Simulation summary

We ran DFT (r2SCAN) on clinopyroxene MgGeO3 [No. 15] and found that its Fröhlich effective mass for holes is 2.7 m₀ and its Fröhlich effective mass for electrons is 0.38 m₀.